When F$_6$IrRbTl [P$\bar{3}$1c, no. 163] is calculated with r²SCAN, the fluorine electric field gradient (V$_{zz}$) is 17.6 ×10²¹ V/m² and the EFG asymmetry parameter η at the F site is 0.06.